- TaVSi (space group P$\bar{6}$2m): r2SCAN unscreened Drude ħω_p 1.77 eV, smallest principal Drude plasma energy ħω_p 1.65 eV, energy of the lowest plasmon mode 20.72 eV, solar absorptance α$_s$ (opaque) 43 %, T$_{vis}$ of a 10 nm film 15 %, hyperbolic bandwidth 0.00 eV
- TbAl$_3$ (space group R$\bar{3}$m): r2SCAN unscreened Drude ħω_p 4.21 eV, smallest principal Drude plasma energy ħω_p 4.12 eV, energy of the lowest plasmon mode 14.92 eV, solar absorptance α$_s$ (opaque) 39 %, T$_{vis}$ of a 10 nm film 15 %, hyperbolic bandwidth 0.00 eV
- Mg$_3$RhAu$_2$Ga$_3$ (space group P$\bar{6}$2m): r2SCAN unscreened Drude ħω_p 5.13 eV, smallest principal Drude plasma energy ħω_p 4.39 eV, energy of the lowest plasmon mode 13.38 eV, localized surface plasmon resonance quality factor −ε$_1$/ε$_2$ at 633 nm 0.80, solar absorptance α$_s$ (opaque) 33 %, T$_{vis}$ of a 10 nm film 30 %
- Ni$_6$Zn$_5$Sn (space group Cmmm): r2SCAN unscreened Drude ħω_p 5.76 eV, smallest principal Drude plasma energy ħω_p 5.07 eV, energy of the lowest plasmon mode 14.90 eV, localized surface plasmon resonance quality factor −ε$_1$/ε$_2$ at 633 nm 0.60, solar absorptance α$_s$ (opaque) 39 %, T$_{vis}$ of a 10 nm film 40 %
- Ba$_2$Au$_4$Zn$_3$Bi (space group P$\bar{4}$m2): r2SCAN unscreened Drude ħω_p 3.57 eV, smallest principal Drude plasma energy ħω_p 2.46 eV, energy of the lowest plasmon mode 10.22 eV, localized surface plasmon resonance quality factor −ε$_1$/ε$_2$ at 633 nm 0.56, solar absorptance α$_s$ (opaque) 34 %, T$_{vis}$ of a 10 nm film 28 %
- Mg$_5$Au$_2$ (space group C2/c): r2SCAN unscreened Drude ħω_p 4.80 eV, smallest principal Drude plasma energy ħω_p 4.28 eV, energy of the lowest plasmon mode 9.69 eV, localized surface plasmon resonance quality factor −ε$_1$/ε$_2$ at 633 nm 1.5, solar absorptance α$_s$ (opaque) 20 %, T$_{vis}$ of a 10 nm film 25 %
- Fe$_5$CoPt$_2$ (space group I4/mmm): r2SCAN unscreened Drude ħω_p 6.10 eV, smallest principal Drude plasma energy ħω_p 5.99 eV, localized surface plasmon resonance quality factor −ε$_1$/ε$_2$ at 633 nm 0.26, solar absorptance α$_s$ (opaque) 35 %, T$_{vis}$ of a 10 nm film 24 %, hyperbolic bandwidth 0.00 eV
- AgMnOTe (space group P4/nmm): r2SCAN unscreened Drude ħω_p 3.62 eV, smallest principal Drude plasma energy ħω_p 0.10 eV, energy of the lowest plasmon mode 1.91 eV, width of the transparency window above the plasmon 0.07 eV, solar absorptance α$_s$ (opaque) 52 %, T$_{vis}$ of a 10 nm film 75 %
- YAgAs2 (space group I4/mmm): r2SCAN unscreened Drude ħω_p 5.05 eV, smallest principal Drude plasma energy ħω_p 1.10 eV, energy of the lowest plasmon mode 15.84 eV, solar absorptance α$_s$ (opaque) 48 %, T$_{vis}$ of a 10 nm film 33 %, hyperbolic bandwidth 0.83 eV
- Y$_4$PNS$_2$ (space group P2/m): r2SCAN unscreened Drude ħω_p 3.98 eV, smallest principal Drude plasma energy ħω_p 3.68 eV, energy of the lowest plasmon mode 2.02 eV, width of the transparency window above the plasmon 0.00 eV, localized surface plasmon resonance quality factor −ε$_1$/ε$_2$ at 633 nm 0.06, solar absorptance α$_s$ (opaque) 55 %
- Y$_5$Sc (space group P$\bar{6}$2m): r2SCAN unscreened Drude ħω_p 2.57 eV, smallest principal Drude plasma energy ħω_p 2.08 eV, energy of the lowest plasmon mode 11.90 eV, solar absorptance α$_s$ (opaque) 45 %, T$_{vis}$ of a 10 nm film 25 %, hyperbolic bandwidth 0.00 eV
- LaScTe2 (space group R-3m): r2SCAN+rVV10 unscreened Drude ħω_p 4.55 eV, smallest principal Drude plasma energy ħω_p 4.43 eV, energy of the lowest plasmon mode 14.98 eV, solar absorptance α$_s$ (opaque) 51 %, T$_{vis}$ of a 10 nm film 76 %, hyperbolic bandwidth 0.00 eV